{"formula": "Sc6CdB2Sb", "sg": "P4/mmm", "xc": "PET-OMAD-S (machine-learned potential)", "unit-cell volume (10 atoms) [Å³]": 195.5, "volume per atom [Å³]": 19.55}
{"formula": "LiP", "sg": "P21/c", "xc": "DFT-r2SCAN", "cell volume (16 atoms) [Å³]": 250.6}
{"formula": "Pd5S2", "sg": "C2/c", "xc": "PET-OMAD-S (machine-learned potential)", "volume of the conventional unit cell [Å³]": 410.7, "number of atoms in the cell": 28}
{"formula": "Zn3Sr2O5", "sg": "Amm2", "xc": "HSEsol", "cell volume [Å³]": 283.2, "number of atoms in the cell": 20, "volume per atom [Å³]": 14.16}